Calculated properties

Task: estimate the DFT-r2SCAN result for Pd2P2O7 (#15).
Answer: energy above the convex hull 0.0 meV atom⁻¹, cohesive energy E_c 4.81 eV/atom and D_calc 4.61 g/cm^3

Task: estimate the DFT-r2SCAN result for body-centered cubic Ba.
Answer: D_calc 3.51 g/cm^3
Experiment gives it a density of 3.65 g/cm³ (293 K).

Q: What does DFT-r2SCAN give for Ca2MgAsP (#36)?
A: The B/G ratio is 1.51, the longitudinal wave speed c_L is 5.65 km/s, the transverse acoustic velocity is 3.35 km/s, the Debye sound velocity v_D is 3.71 km/s, the Debye temperature is 381 K and the glass limit of κ_lat is 0.82 W/m-K.

Task: estimate the r²SCAN+rVV10 shifted to the HSE06 gap result for Na3Dy2YTe6 (#12) (remark: 4f levels left out).
Answer: calculated absorption onset relative to the band gap 1.09 eV, direct-transition absorption onset at α = 10 × 10⁴ cm⁻¹ 2.97 eV, absorption coefficient at 589 nm from direct transitions 0.00 per μm and ideal PCE at 0.5 μm absorber thickness (direct transitions only) 3.4 %

Task: estimate the DFT-r2SCAN result for Cr3Pt12Al (#123).
Answer: atomic volume 14.8 Å³/atom

Task: estimate the DFT-r2SCAN result for CaRh2As2 (#129).
Answer: bare Drude plasma energy 3.72 eV, smallest principal Drude plasma energy ħω_p 1.88 eV, lowest plasmon energy 12.02 eV, Q_LSP (−ε′/ε″) at 633 nm 0.51, fraction of incident sunlight absorbed by an opaque specimen 42 % and luminous transmittance T_lum for a 10 nm thin film 38 %

Task: estimate the DFT-r2SCAN result for Ca2SnO4 (#55).
Answer: electron Fröhlich parameter α_e 1.70, polaron binding energy for electrons 117 meV, polaronic electron mass 0.54 m₀ and average ħω_LO 67 meV

Q: What does r²SCAN+rVV10 shifted to the HSE06 gap give for HoYGeI2 (#156)?
A: The RI (long-wavelength limit) is 3.29, the optical permittivity ε_opt is 10.8, the n(589 nm) is 2.75, the static electronic birefringence is 0.751, the birefringence value (Δn) at λ = 589 nm is 0.579 and the direct-transition absorption onset at α = 1 × 10⁴ cm⁻¹ is 0.96 eV.

Task: estimate the DFT-r2SCAN result for NaBaSc(BO3)2 (#148).
Answer: electron effective mass 2.30 m₀

Q: What does DD-RSH-CAM give for a H interstitial defect (H_i) in M'-YTaO4?
A: The (+/−) charge transition level above the VBM is 5.00 eV and the (+/−) charge transition level below the CBM is 1.93 eV.

Q: What does r²SCAN with HSE06 band edges give for a H interstitial defect (H_i) in Mg2CdZnO4 (#121)?
A: The (+/0) charge transition level above the VBM is 2.92 eV and the (+/0) charge transition level below the CBM is 0.07 eV.

Task: estimate the DFT-r2SCAN result for BaIrCuGa2 (#123).
Answer: Drude plasma frequency 2.80 eV, Fermi velocity v_F (rms) 4.64 ×10⁵ m/s, product of electrical resistivity ρ and carrier mean free path λ 34.8 ×10⁻¹⁶ Ω m², lowest plasma frequency ω_p 2.42 eV, maximum plasma frequency 2.98 eV and ρλ product along the best axis 33.4 ×10⁻¹⁶ Ω m²

Q: What does DFT-r2SCAN give for La4Y5 (I4/mmm)?
A: The magnetic polarization J is 0.072 T and the spin polarization at the Fermi level is 33 %.

Task: estimate the PET-OMat-S (machine-learned potential) result for Ga2AlN2Sb (#8).
Answer: softest optical mode frequency at q = 0 (negative if unstable) 67.39 cm-1

Q: What does r²SCAN+rVV10 give for GdGaO3(001)/Si3Ge(112) [diamond structure (110)]?
A: The interfacial work of separation is 2.18 J m-2, the shortest film–substrate distance is 1.70 Å and the interfacial dipole energy is -1.76 eV.

Task: estimate the DFT-HSE06 result for N on O's site next to Si on Y's site in cubic Y2O3 (Ia-3) (remark: some electrons of Si_Y(-2) may be the host's own).
Answer: pair binding energy (E_F at the CBM, positive if bound) 0.33 eV

Task: estimate the r²SCAN+rVV10 with HSE06 band edges result for the Th3N4(01-15)/ZnSnF6(11-20) heterojunction.
Answer: valence-band edge of Th3N4 above that of ZnSnF6 5.75 eV and conduction-band edge of Th3N4 above that of ZnSnF6 1.66 eV

Task: estimate the DFT-r2SCAN result for BaY3F11 (#2).
Answer: formation energy per atom -4.40 eV/atom

Q: What does r²SCAN + SOC give for AgNbO3 (Cmcm) (remark: The undoped crystal's own electrons and holes change the coefficient by 10 μV/K or more up to 10¹⁸ per cm³ at 900 K, and the second set's often at heavier doping and lower temperature too. Those values hang on the gap, and on giving electrons and holes the same relaxation time. r2SCAN usually makes a gap too narrow. HSE06 gives these bands a gap of 2.36 eV)?
A: The intrinsic electrical conductivity in the a direction divided by the relaxation time at 900 K is 0.0034 ×10¹⁸ per Ω m s, the σ_bb/τ at zero doping and T = 900 K is 0.0061 ×10¹⁸ per Ω m s and the undoped electrical conductivity over relaxation time along the c axis at 900 K is 0.0068 ×10¹⁸ per Ω m s.

Q: What does PET-OMAD-S (machine-learned potential) give for Nb5Pb (#65)?
A: The softest optical mode frequency at q = 0 (negative if unstable) is 75.71 cm-1.

Task: estimate the DFT-r2SCAN result for La2MgRh4P3 (#115).
Answer: calculated energy band gap 0.00 eV

Task: estimate the DFT-r2SCAN result for an O interstitial defect adjacent to Be substituting for Si (O_i–Be_Si) in 4H-SiC (#186) (remark: Be_Si–O_i can rearrange into a lower defect).
Answer: (0/−) charge transition level above the VBM 0.85 eV and (−/2−) charge transition level above the VBM 1.48 eV

Task: estimate the DFT-HSE06 result for TbH2Br (R-3m).
Answer: optical permittivity ε_opt 4.93, refractive index 2.22, n_max − n_min 0.294, R (below E_g) 0.144 and electronic part of the polarisability (α_el) 8.49 Å³ per formula unit

Q: What does r²SCAN+rVV10 give for melt-quenched amorphous La0.63Al0.19Hf0.09Y0.09OxNy (N/(N+O) = 0.32) (remark: a learned potential made the glass)?
A: The harmonic phonon specific heat at 500 K is 0.388 kJ/(kg K) and the harmonic phonon specific heat at 600 K is 0.398 kJ/(kg K).